First-principles data

compound; space group; case; method; result; experiment
Lu2O3; Ia-3; cerium substituting for lutetium, on the 8a site, fractional coordinates 0, 0, 0; r2SCAN with HSE06 band edges; "unpaired-spin count for q = +1 0.00; unpaired-spin count for q = 0 1; unpaired-spin count for q = -1 2"; -
SiZr2 (100) surface; I4/mmm; t_film = 5.8 Å; SG4; near-Fermi-level density of states (DOS, window half-width ≈ 0.2 eV) 1.130 states/eV per atom; -
CrFe2Ru; P4/mmm; -; DFT (r2SCAN); density 8.59 g cm⁻³; -
AsH2O4Tl; I-42d; -; hybrid DFT (HSE06); theoretical energy band gap 5.5 eV; -
ε-MoO3; -; -; r2SCAN+U; heat of formation -1.9 eV atom⁻¹; MoO3 (orthorhombic MoO3 type, Pnma): formation enthalpy = -180.3 kcal/mol (298 K)
SrCr(PO4)2; P-1; -; r2SCAN+U; "Vzz at the Sr nucleus -4.16 ×10²¹ V/m²; ηQ(Sr) 0.80; magnitude of e²qQ/h at the Sr site 30.7 MHz; highest Sr NQR frequency 4.84 MHz; Vzz at the Cr nucleus 6.91 ×10²¹ V/m²; ηQ(Cr) 0.41"; -
CoSSe2Y4; P2/m; -; DFT (r2SCAN); "PDOS(EF) of yttrium 4d orbitals per eV per atom of Y 0.33; PDOS(EF) of cobalt 3d orbitals per eV per atom of Co 0.16; PDOS(EF) of selenium 4p orbitals per eV per atom of Se 0.032; PDOS(EF) of sulfur 3p orbitals per eV per atom of S 0.030"; -
BiBr2SbTe2; Pm; -; HSE06+D3(BJ); theoretical energy band gap 1.3 eV; -
Cu(001)/CdF2(111) stack; -; -; r2SCAN+rVV10 with HSE06 band edges; n-SBH 0.41 eV; -
CoSi6Sr; P4/mmm; -; DFT (r2SCAN); near-Fermi-level density of states (DOS, window half-width ≈ 0.2 eV) 0.246 states/eV per atom; -
AgInMg2Te4; I-42m; -; r2SCAN+rVV10; "elastic stiffness constant C11 51.8 GPa; elastic stiffness constant C12 36.3 GPa; elastic stiffness constant C13 35.7 GPa; elastic stiffness constant C33 50.0 GPa; elastic stiffness constant C44 18.3 GPa; elastic stiffness constant C66 18.9 GPa"; -
BiOS; I4/mmm; -; HSE06 with spin–orbit coupling; "undoped conductivity σ along lattice vector a divided by scattering time τ at 600 K 0.0028 ×10¹⁸ per Ω m s; undoped conductivity σ along lattice vector a divided by scattering time τ at 900 K 0.088 ×10¹⁸ per Ω m s; c-axis electrical conductivity per relaxation time σ/τ of the undoped material at 600 K 0.00065 ×10¹⁸ per Ω m s; c-axis electrical conductivity per relaxation time σ/τ of the undoped material at 900 K 0.022 ×10¹⁸ per Ω m s"; -